DFT results

At the DFT (r2SCAN) level, the 193Ir Mössbauer parameters of tetragonal YV₂Ir₂ [I4/mmm] shows an isomeric shift of iridium referred to Ir metal of 2.87 mm/s. At the DFT (r2SCAN) level, the 193Ir Mössbauer spectrum of SrTiNbIr2 [I-4m2] shows an isomeric shift of iridium referred to Ir metal of 2.86 mm/s. At the DFT (r2SCAN) level, the 193Ir Mössbauer parameters of tetragonal Sr₂IrCu₃Ga₄ [P4̄m2] shows an isomeric shift of iridium referred to Ir metal of 0.50 mm/s. At the DFT (r2SCAN) level, the 193Ir Mössbauer parameters of triclinic Ca₂CoIrO₆ [P1̄] shows an isomeric shift of iridium referred to Ir metal of 0.65 mm/s. According to DFT (r2SCAN), the 193Ir Mössbauer parameters of monoclinic V₈Cr₂Ir [C2/m] has an isomeric shift of iridium referred to Ir metal of 2.29 mm/s. According to DFT (r2SCAN), the 193Ir Mössbauer parameters of tetragonal ScCo₂IrB [P4/mmm] has an isomeric shift of iridium referred to Ir metal of 0.80 mm/s. According to r2SCAN+rVV10, the 193Ir Mössbauer parameters of monoclinic IrAgBi₆ [C2/m] has an isomeric shift of iridium referred to Ir metal of -0.55 mm/s. According to DFT (r2SCAN), the 193Ir Mössbauer parameters of tetragonal BaIrAgGe [P4/nmm] has an isomeric shift of iridium referred to Ir metal of -0.45 mm/s. According to DFT (r2SCAN), the 193Ir Mössbauer parameters of monoclinic Nd₃IrO₇ [Pm] has an isomeric shift of iridium referred to Ir metal of -0.13 mm/s. According to DFT (r2SCAN), the 193Ir Mössbauer parameters of rhombohedral Nb₃V₃Ir₂ [R32] has an isomeric shift of iridium referred to Ir metal of 1.99 mm/s. According to DFT (r2SCAN), the 193Ir Mössbauer spectrum of Zn2FeIrO6 [P21/c] has an isomeric shift of iridium referred to Ir metal of -0.20 mm/s. According to DFT (r2SCAN), the 193Ir Mössbauer parameters of trigonal BiInIrO₆ [P3̄1c] has an isomeric shift of iridium referred to Ir metal of 0.71 mm/s. At the DFT (r2SCAN) level, the 193Ir Mössbauer parameters of cubic CrMnIrGe [F4̄3m] shows an isomeric shift of iridium referred to Ir metal of -0.35 mm/s and an Ir Mössbauer ΔEQ of 0.00 mm/s. At the DFT (r2SCAN) level, the 193Ir Mössbauer parameters of rhombohedral BaIrAl₂ [R3̄m] shows an isomeric shift of iridium referred to Ir metal of 0.72 mm/s. At the DFT (r2SCAN) level, the 193Ir Mössbauer spectrum of IrCuGe4 [I4/mcm] shows an isomeric shift of iridium referred to Ir metal of -0.34 mm/s. According to DFT (r2SCAN), the 193Ir Mössbauer spectrum of ScIrPdSn [F-43m] has an isomeric shift of iridium referred to Ir metal of 0.19 mm/s and an Ir Mössbauer ΔEQ of 0.00 mm/s. At the DFT (r2SCAN) level, the 193Ir Mössbauer parameters of tetragonal IrCuZn₂ [P4/mmm] shows an isomeric shift of iridium referred to Ir metal of -1.08 mm/s. According to DFT (r2SCAN), the 193Ir Mössbauer spectrum of Ba2IrAuGe [P4/nmm] has an isomeric shift of iridium referred to Ir metal of -0.52 mm/s.